Crystal & Symmetry & System & Functional & Result \\
\hline
Sc3Cu7Zn2 & R-3m & - & DFT (r2SCAN) & EFG V_zz (Zn) -3.50 ×10²¹ V/m²; asymmetry parameter of the electric field gradient at Zn 0.00; magnitude of the Zn quadrupole coupling constant 10.3 MHz; maximum zinc nuclear quadrupole resonance (NQR) frequency 3.10 MHz \\
BaVSbO6 & P-31c & - & hybrid DFT (HSE06) & theoretical energy gap 3.15 eV \\
PtPS & Pbcn & - & HSE06+D3 & mean atomic volume 17.6 Å³/atom \\
beta-TeO2 & Pbca & - & r²SCAN+rVV10 shifted to the HSE06 gap & optical absorption edge at 1 μm⁻¹ (direct transitions only) 4.37 eV; theoretical onset–gap separation (E_onset − E_gap) 0.57 eV; optical absorption edge at 10 μm⁻¹ (direct transitions only) 4.80 eV; optical absorption coefficient for vertical transitions at a wavelength of 589 nm 0.00 per μm; photovoltaic efficiency limit of a 0.5 μm film from direct optical transitions 0.0 % \\
GdPtGe & Pnma & - & DFT (r2SCAN) & density of states at the Fermi energy 0.44 per eV per atom \\
HfTi4Te10 & P-3m1 & - & hybrid DFT (HSE06) & theoretical energy gap 0.00 eV \\
Sc2O3 & Ia-3 & interstitial Pd diffusion, bixbyite, neutral charge state & hybrid DFT (HSE06) & three-dimensional migration energy 0.77 eV \\
K2TlAs & P21/m & - & r²SCAN+rVV10 & elastic tensor component C11 31.5 GPa; elastic tensor component C12 10.9 GPa; elastic tensor component C13 10.9 GPa; elastic tensor component C22 45.3 GPa; elastic tensor component C23 14.3 GPa; elastic tensor component C33 22.6 GPa \\